Simulation summary

r2SCAN predicts that magnesium pyrovanadate (Mg₂V₂O₇) (C2/m, #12) has a unit cell volume of 264.9 Å³ and a number of formula units Z of 2.